Computed values

crystal; space group; method; m*_DOS,e (n side) [m_e]; calculated minimum direct gap minus fundamental gap [eV]
CuInGeS4; I-4, #82; HSE06 with spin-orbit coupling; 0.29; 0.00